Calculated properties

Q: What does r2SCAN + spin-orbit coupling give for electron transport in LaAs2P (Pm) (remark: The undoped crystal's own electrons and holes change the coefficient by 10 μV/K or more up to 10¹⁹ per cm³ at 300 K, up to 10²⁰ at 600 K and up to 10²⁰ at 900 K, and the second set's often at heavier doping and lower temperature too. Those values hang on the overlap, and on giving electrons and holes the same relaxation time. r2SCAN can close a real gap. HSE06 gives these bands no gap)?
A: The thermoelectric power at 300 K and a carrier density of 1e+18 cm⁻³ is -23 uV/K, the thermoelectric power at 300 K and a carrier density of 1e+19 cm⁻³ is -84 uV/K and the thermoelectric power at 300 K and a carrier density of 1e+20 cm⁻³ is -47 uV/K.

Task: estimate the r2SCAN + spin-orbit coupling result for p-type carriers in Ga7Te10 (R32) (remark: The undoped crystal's own electrons and holes change the coefficient by 10 μV/K or more up to 10¹⁹ per cm³ at 900 K, and the second set's often at heavier doping and lower temperature too. Those values hang on the gap, and on giving electrons and holes the same relaxation time. r2SCAN usually makes a gap too narrow. In the DFT code and without spin-orbit coupling, HSE06 gives these bands a gap of 1.58 eV).
Answer: thermoelectric power at 300 K and a carrier density of 1e+18 cm⁻³ 586 uV/K, thermoelectric power at 300 K and a carrier density of 1e+19 cm⁻³ 389 uV/K, thermoelectric power at 300 K and a carrier density of 1e+20 cm⁻³ 197 uV/K and thermoelectric power at 300 K and a carrier density of 1e+21 cm⁻³ 16 uV/K

Task: estimate the r2SCAN + spin-orbit coupling result for electrons in KCuS (Pnma).
Answer: thermoelectric power at 300 K and a carrier density of 1e+18 cm⁻³ -450 uV/K, thermoelectric power at 300 K and a carrier density of 1e+19 cm⁻³ -256 uV/K, thermoelectric power at 300 K and a carrier density of 1e+20 cm⁻³ -95 uV/K and thermoelectric power at 300 K and a carrier density of 1e+21 cm⁻³ -33 uV/K

Task: estimate the r2SCAN + spin-orbit coupling result for p-type carriers in Bi3AsS6 (Cmc21) (remark: The undoped crystal's own electrons and holes change the coefficient by 10 μV/K or more up to 10¹⁸ per cm³ at 900 K, and the second set's often at heavier doping and lower temperature too. Those values hang on the gap, and on giving electrons and holes the same relaxation time. r2SCAN usually makes a gap too narrow. HSE06 gives these bands a gap of 1.38 eV).
Answer: thermoelectric power at 300 K and a carrier density of 1e+18 cm⁻³ 672 uV/K, thermoelectric power at 300 K and a carrier density of 1e+19 cm⁻³ 474 uV/K, thermoelectric power at 300 K and a carrier density of 1e+20 cm⁻³ 277 uV/K and thermoelectric power at 300 K and a carrier density of 1e+21 cm⁻³ 89 uV/K

Task: estimate the HSE06 + spin-orbit coupling result for electron transport in KNaMoO2F4 (P4/nmm) (remark: The electrons are so heavy that they may hop rather than move in bands, which the calculation assumes).
Answer: thermoelectric power at 300 K and a carrier density of 1e+18 cm⁻³ -778 uV/K, thermoelectric power at 300 K and a carrier density of 1e+19 cm⁻³ -579 uV/K, thermoelectric power at 300 K and a carrier density of 1e+20 cm⁻³ -381 uV/K and thermoelectric power at 300 K and a carrier density of 1e+21 cm⁻³ -182 uV/K

Task: estimate the HSE06 + spin-orbit coupling result for electron transport in Sr2ScInS5 (Cmc21).
Answer: thermoelectric power at 300 K and a carrier density of 1e+18 cm⁻³ -448 uV/K, thermoelectric power at 300 K and a carrier density of 1e+19 cm⁻³ -255 uV/K and thermoelectric power at 300 K and a carrier density of 1e+20 cm⁻³ -101 uV/K

Q: What does HSE06 + spin-orbit coupling give for p-type carriers in ZnH2C4O4 (C2/c)?
A: The thermoelectric power at 300 K and a carrier density of 1e+18 cm⁻³ is 701 uV/K, the thermoelectric power at 300 K and a carrier density of 1e+19 cm⁻³ is 503 uV/K and the thermoelectric power at 300 K and a carrier density of 1e+20 cm⁻³ is 306 uV/K.

Q: What does r2SCAN + spin-orbit coupling give for p-type carriers in La3WN5 (I4/mcm) (remark: The undoped crystal's own electrons and holes change the coefficient by 10 μV/K or more up to 10¹⁸ per cm³ at 900 K, and the second set's often at heavier doping and lower temperature too. Those values hang on the gap, and on giving electrons and holes the same relaxation time. r2SCAN usually makes a gap too narrow. HSE06 gives these bands a gap of 1.57 eV)?
A: The thermoelectric power at 300 K and a carrier density of 1e+18 cm⁻³ is 649 uV/K, the thermoelectric power at 300 K and a carrier density of 1e+19 cm⁻³ is 452 uV/K, the thermoelectric power at 300 K and a carrier density of 1e+20 cm⁻³ is 262 uV/K and the thermoelectric power at 300 K and a carrier density of 1e+21 cm⁻³ is 104 uV/K.

Q: What does HSE06 + spin-orbit coupling give for p-type carriers in AgGeNbO5 (C2/c) (remark: The holes are so heavy that they may hop rather than move in bands, which the calculation assumes)?
A: The thermoelectric power at 300 K and a carrier density of 1e+18 cm⁻³ is 757 uV/K, the thermoelectric power at 300 K and a carrier density of 1e+19 cm⁻³ is 559 uV/K, the thermoelectric power at 300 K and a carrier density of 1e+20 cm⁻³ is 361 uV/K and the thermoelectric power at 300 K and a carrier density of 1e+21 cm⁻³ is 164 uV/K.

Q: What does r2SCAN + spin-orbit coupling give for p-type carriers in Ag2CdSnTe2Se2 (Fmm2) (remark: The undoped crystal's own electrons and holes change the coefficient by 10 μV/K or more up to 10¹⁹ per cm³ at 300 K, up to 10²⁰ at 600 K and up to 10²⁰ at 900 K, and the second set's often at heavier doping and lower temperature too. Those values, of which some even have their sign reversed, hang on the gap, and on giving electrons and holes the same relaxation time. r2SCAN usually makes a gap too narrow. HSE06 gives these bands a gap of 0.35 eV)?
A: The thermoelectric power at 300 K and a carrier density of 1e+18 cm⁻³ is 24 uV/K, the thermoelectric power at 300 K and a carrier density of 1e+19 cm⁻³ is 193 uV/K, the thermoelectric power at 300 K and a carrier density of 1e+20 cm⁻³ is 116 uV/K and the thermoelectric power at 300 K and a carrier density of 1e+21 cm⁻³ is 53 uV/K.

Q: What does r2SCAN + spin-orbit coupling give for electron transport in α-Sn (remark: The undoped crystal's own electrons and holes change the coefficient by 10 μV/K or more up to 10¹⁹ per cm³ at 300 K, up to 10²⁰ at 600 K and up to 10²⁰ at 900 K, and the second set's often at heavier doping and lower temperature too. Those values hang on the overlap, and on giving electrons and holes the same relaxation time. r2SCAN can close a real gap. HSE06 gives these bands no gap)?
A: The thermoelectric power at 300 K and a carrier density of 1e+18 cm⁻³ is -68 uV/K, the thermoelectric power at 300 K and a carrier density of 1e+19 cm⁻³ is -72 uV/K, the thermoelectric power at 300 K and a carrier density of 1e+20 cm⁻³ is -63 uV/K and the thermoelectric power at 300 K and a carrier density of 1e+21 cm⁻³ is -21 uV/K.

Q: What does HSE06 + spin-orbit coupling give for electron transport in K2HfF6 (C2/c)?
A: The thermoelectric power at 300 K and a carrier density of 1e+18 cm⁻³ is -655 uV/K, the thermoelectric power at 300 K and a carrier density of 1e+19 cm⁻³ is -457 uV/K, the thermoelectric power at 300 K and a carrier density of 1e+20 cm⁻³ is -268 uV/K and the thermoelectric power at 300 K and a carrier density of 1e+21 cm⁻³ is -121 uV/K.

Q: What does r2SCAN + spin-orbit coupling give for holes in Pd3PtS4 (P42/m) (remark: The undoped crystal's own electrons and holes change the coefficient by 10 μV/K or more up to 10¹⁹ per cm³ at 300 K, up to 10²⁰ at 600 K and up to 10²⁰ at 900 K, and the second set's often at heavier doping and lower temperature too. Those values, of which some even have their sign reversed, hang on the gap, and on giving electrons and holes the same relaxation time. r2SCAN usually makes a gap too narrow. HSE06 gives these bands a gap of 0.76 eV)?
A: The thermoelectric power at 300 K and a carrier density of 1e+18 cm⁻³ is 29 uV/K, the thermoelectric power at 300 K and a carrier density of 1e+19 cm⁻³ is 178 uV/K, the thermoelectric power at 300 K and a carrier density of 1e+20 cm⁻³ is 204 uV/K and the thermoelectric power at 300 K and a carrier density of 1e+21 cm⁻³ is 53 uV/K.

Task: estimate the HSE06 + spin-orbit coupling result for holes in Pb2HgO2Cl2 (C2/m).
Answer: thermoelectric power at 300 K and a carrier density of 1e+18 cm⁻³ 483 uV/K, thermoelectric power at 300 K and a carrier density of 1e+19 cm⁻³ 289 uV/K, thermoelectric power at 300 K and a carrier density of 1e+20 cm⁻³ 122 uV/K and thermoelectric power at 300 K and a carrier density of 1e+21 cm⁻³ 45 uV/K

Task: estimate the r2SCAN + spin-orbit coupling result for p-type carriers in In2GeS4 (C2/m) (remark: The undoped crystal's own electrons and holes change the coefficient by 10 μV/K or more up to 10¹⁹ per cm³ at 900 K, and the second set's often at heavier doping and lower temperature too. Those values hang on the gap, and on giving electrons and holes the same relaxation time. r2SCAN usually makes a gap too narrow. HSE06 gives these bands a gap of 1.15 eV).
Answer: thermoelectric power at 300 K and a carrier density of 1e+18 cm⁻³ 542 uV/K, thermoelectric power at 300 K and a carrier density of 1e+19 cm⁻³ 346 uV/K, thermoelectric power at 300 K and a carrier density of 1e+20 cm⁻³ 166 uV/K and thermoelectric power at 300 K and a carrier density of 1e+21 cm⁻³ 45 uV/K

Q: What does HSE06 + spin-orbit coupling give for electron transport in GeSe2 (Ibam)?
A: The thermoelectric power at 300 K and a carrier density of 1e+18 cm⁻³ is -394 uV/K, the thermoelectric power at 300 K and a carrier density of 1e+19 cm⁻³ is -205 uV/K and the thermoelectric power at 300 K and a carrier density of 1e+20 cm⁻³ is -65 uV/K.

Q: What does HSE06 + spin-orbit coupling give for electrons in K3ReO2(CN)4 (P-1) (remark: The electrons are so heavy that they may hop rather than move in bands, which the calculation assumes)?
A: The thermoelectric power at 300 K and a carrier density of 1e+18 cm⁻³ is -752 uV/K, the thermoelectric power at 300 K and a carrier density of 1e+19 cm⁻³ is -553 uV/K, the thermoelectric power at 300 K and a carrier density of 1e+20 cm⁻³ is -354 uV/K and the thermoelectric power at 300 K and a carrier density of 1e+21 cm⁻³ is -149 uV/K.

Task: estimate the HSE06 + spin-orbit coupling result for p-type carriers in CdC2O4·3H2O (P-1) (remark: The holes are so heavy that they may hop rather than move in bands, which the calculation assumes).
Answer: thermoelectric power at 300 K and a carrier density of 1e+18 cm⁻³ 761 uV/K, thermoelectric power at 300 K and a carrier density of 1e+19 cm⁻³ 563 uV/K, thermoelectric power at 300 K and a carrier density of 1e+20 cm⁻³ 364 uV/K and thermoelectric power at 300 K and a carrier density of 1e+21 cm⁻³ 164 uV/K

Q: What does HSE06 + spin-orbit coupling give for electron transport in BiScV2O8 (P-3m1)?
A: The thermoelectric power at 300 K and a carrier density of 1e+18 cm⁻³ is -633 uV/K, the thermoelectric power at 300 K and a carrier density of 1e+19 cm⁻³ is -435 uV/K, the thermoelectric power at 300 K and a carrier density of 1e+20 cm⁻³ is -239 uV/K and the thermoelectric power at 300 K and a carrier density of 1e+21 cm⁻³ is -64 uV/K.

Task: estimate the HSE06 + spin-orbit coupling result for p-type carriers in pyrite-type PdN2 (Pa-3).
Answer: thermoelectric power at 300 K and a carrier density of 1e+18 cm⁻³ 69 uV/K, thermoelectric power at 300 K and a carrier density of 1e+19 cm⁻³ 304 uV/K, thermoelectric power at 300 K and a carrier density of 1e+20 cm⁻³ 187 uV/K and thermoelectric power at 300 K and a carrier density of 1e+21 cm⁻³ 67 uV/K

Q: What does HSE06 + spin-orbit coupling give for electron transport in CsPO3 (Pnma)?
A: The thermoelectric power at 300 K and a carrier density of 1e+18 cm⁻³ is -398 uV/K, the thermoelectric power at 300 K and a carrier density of 1e+19 cm⁻³ is -208 uV/K and the thermoelectric power at 300 K and a carrier density of 1e+20 cm⁻³ is -66 uV/K.

Task: estimate the HSE06 + spin-orbit coupling result for electron transport in Li3TaO4 (P2/c).
Answer: thermoelectric power at 300 K and a carrier density of 1e+18 cm⁻³ -710 uV/K, thermoelectric power at 300 K and a carrier density of 1e+19 cm⁻³ -512 uV/K, thermoelectric power at 300 K and a carrier density of 1e+20 cm⁻³ -314 uV/K and thermoelectric power at 300 K and a carrier density of 1e+21 cm⁻³ -126 uV/K

Task: estimate the r2SCAN + spin-orbit coupling result for electron transport in ErNiBC (P4/nmm) (remark: The undoped crystal's own electrons and holes change the coefficient by 10 μV/K or more up to 10²¹ per cm³ at 300 K, up to 10²¹ at 600 K and up to 10²¹ at 900 K, and the second set's often at heavier doping and lower temperature too. Those values, of which some even have their sign reversed, hang on the overlap, and on giving electrons and holes the same relaxation time. r2SCAN can close a real gap).
Answer: thermoelectric power at 300 K and a carrier density of 1e+18 cm⁻³ -2 uV/K, thermoelectric power at 300 K and a carrier density of 1e+19 cm⁻³ -2 uV/K, thermoelectric power at 300 K and a carrier density of 1e+20 cm⁻³ -2 uV/K and thermoelectric power at 300 K and a carrier density of 1e+21 cm⁻³ 2 uV/K

Q: What does HSE06 + spin-orbit coupling give for p-type carriers in Ca5As3F (I4/mcm)?
A: The thermoelectric power at 300 K and a carrier density of 1e+18 cm⁻³ is 393 uV/K, the thermoelectric power at 300 K and a carrier density of 1e+19 cm⁻³ is 207 uV/K, the thermoelectric power at 300 K and a carrier density of 1e+20 cm⁻³ is 89 uV/K and the thermoelectric power at 300 K and a carrier density of 1e+21 cm⁻³ is 34 uV/K.

Q: What does r2SCAN + spin-orbit coupling give for electron transport in Zr3Pd4Bi2Sb2 (I-42m) (remark: The undoped crystal's own electrons and holes change the coefficient by 10 μV/K or more up to 10¹⁸ per cm³ at 600 K and up to 10¹⁹ at 900 K, and the second set's often at heavier doping and lower temperature too. Those values hang on the gap, and on giving electrons and holes the same relaxation time. HSE06 gives these bands a gap of 0.78 eV)?
A: The thermoelectric power at 300 K and a carrier density of 1e+18 cm⁻³ is -506 uV/K, the thermoelectric power at 300 K and a carrier density of 1e+19 cm⁻³ is -316 uV/K, the thermoelectric power at 300 K and a carrier density of 1e+20 cm⁻³ is -168 uV/K and the thermoelectric power at 300 K and a carrier density of 1e+21 cm⁻³ is -59 uV/K.

Q: What does HSE06 + spin-orbit coupling give for p-type carriers in ordered CaHf0.5Zr0.5O3 (P21/c)?
A: The thermoelectric power at 300 K and a carrier density of 1e+18 cm⁻³ is 596 uV/K, the thermoelectric power at 300 K and a carrier density of 1e+19 cm⁻³ is 400 uV/K, the thermoelectric power at 300 K and a carrier density of 1e+20 cm⁻³ is 220 uV/K and the thermoelectric power at 300 K and a carrier density of 1e+21 cm⁻³ is 97 uV/K.

Task: estimate the r2SCAN + spin-orbit coupling result for holes in CdSO4 (Cmcm).
Answer: thermoelectric power at 300 K and a carrier density of 1e+18 cm⁻³ 584 uV/K, thermoelectric power at 300 K and a carrier density of 1e+19 cm⁻³ 388 uV/K, thermoelectric power at 300 K and a carrier density of 1e+20 cm⁻³ 207 uV/K and thermoelectric power at 300 K and a carrier density of 1e+21 cm⁻³ 99 uV/K

Q: What does r2SCAN + spin-orbit coupling give for p-type carriers in Y3CuO6 (P-1) (remark: The undoped crystal's own electrons and holes change the coefficient by 10 μV/K or more up to 10¹⁸ per cm³ at 900 K, and the second set's often at heavier doping and lower temperature too. Those values hang on the gap, and on giving electrons and holes the same relaxation time. r2SCAN usually makes a gap too narrow. HSE06 gives these bands a gap of 2.26 eV)?
A: The thermoelectric power at 300 K and a carrier density of 1e+18 cm⁻³ is 698 uV/K, the thermoelectric power at 300 K and a carrier density of 1e+19 cm⁻³ is 500 uV/K, the thermoelectric power at 300 K and a carrier density of 1e+20 cm⁻³ is 301 uV/K and the thermoelectric power at 300 K and a carrier density of 1e+21 cm⁻³ is 100 uV/K.

Q: What does HSE06 + spin-orbit coupling give for p-type carriers in Rb2HgSnTe4 (I-42m)?
A: The thermoelectric power at 300 K and a carrier density of 1e+18 cm⁻³ is 513 uV/K, the thermoelectric power at 300 K and a carrier density of 1e+19 cm⁻³ is 322 uV/K, the thermoelectric power at 300 K and a carrier density of 1e+20 cm⁻³ is 165 uV/K and the thermoelectric power at 300 K and a carrier density of 1e+21 cm⁻³ is 48 uV/K.

Task: estimate the HSE06 + spin-orbit coupling result for p-type carriers in InSbSe (Cm).
Answer: thermoelectric power at 300 K and a carrier density of 1e+18 cm⁻³ 484 uV/K, thermoelectric power at 300 K and a carrier density of 1e+19 cm⁻³ 291 uV/K, thermoelectric power at 300 K and a carrier density of 1e+20 cm⁻³ 132 uV/K and thermoelectric power at 300 K and a carrier density of 1e+21 cm⁻³ 35 uV/K

Q: What does HSE06 + spin-orbit coupling give for p-type carriers in Rb2Pd(NO2)2Cl2 (Cmce)?
A: The thermoelectric power at 300 K and a carrier density of 1e+18 cm⁻³ is 693 uV/K, the thermoelectric power at 300 K and a carrier density of 1e+19 cm⁻³ is 495 uV/K, the thermoelectric power at 300 K and a carrier density of 1e+20 cm⁻³ is 296 uV/K and the thermoelectric power at 300 K and a carrier density of 1e+21 cm⁻³ is 97 uV/K.

Task: estimate the HSE06 + spin-orbit coupling result for electrons in cubic SrF2 (Fm-3m).
Answer: thermoelectric power at 300 K and a carrier density of 1e+18 cm⁻³ -410 uV/K, thermoelectric power at 300 K and a carrier density of 1e+19 cm⁻³ -218 uV/K and thermoelectric power at 300 K and a carrier density of 1e+20 cm⁻³ -71 uV/K